First-principles data

We ran HSE06+D3 on cubic SrF₂ [Fm3̄m] and found that its θ_Debye is 378 K. Experiment gives SrF2 (Fm-3m) a Debye temperature of 374.7 K (fluorite, 298 K, from elastic constants, Hill average of single-crystal constants, ultrasonic pulse).
We ran r2SCAN meta-GGA on tetragonal Nb₂VFe [P4/mmm] (remark: metallic, and in good metals electrons carry most of the heat) and found that its θ_Debye is 364 K and its minimum lattice thermal conductivity is 1.0 W/m·K.
We ran PBE0 on AlB2-type TaB2 [P6/mmm] and found that its θ_Debye is 668 K. Measurements on it find a Debye temperature of 545 K.